First-principles data

When monoclinic Na3Pu2SbSe6 in C2/m, No. 12 is calculated with r²SCAN+rVV10, the net magnetic moment is 10.00 μB/formula unit. We ran r²SCAN+U+rVV10 on triclinic TlMoHCl6 in P1, No. 1 and found that its net magnetic moment is 0.00 μB/formula unit. When monoclinic Fe2Pt3Pd7 in C2/m, No. 12 is calculated with vdW-DF-cx (remark: another spin order may be lower), the net magnetic moment is 8.89 μB/formula unit. We ran r²SCAN on trigonal ThZrBe2Si2 in P-3m1, No. 164 and found that its net magnetic moment is 0.00 μB/formula unit. We ran r²SCAN on monoclinic Cr3Se3S in Cm, No. 8 and found that its net magnetic moment is 10.00 μB/formula unit. We ran GGA-PBE on tetragonal UIrSi3 in I4mm, No. 107 and found that its net magnetic moment is 0.00 μB/formula unit. We ran r²SCAN+rVV10 on NaMn2AgBi2 in P4mm and found that its net magnetic moment is 0.00 μB/formula unit. We ran HSE06+D3 on C1b MnNiSb and found that its net magnetic moment is 4.1 μB/formula unit.